DFT results

PBEsol+DMFT predicts that HfNiGe2 in P2_1/m, no. 11 has a Sommerfeld coefficient γ of 2.916 mJ/(mol K²). PBEsol+DMFT predicts that TaW5Mo4 in P4/mmm, no. 123 (+3% biaxial strain in the (001) plane, other dimensions held) has a Sommerfeld coefficient γ of 15.13 mJ/(mol K²).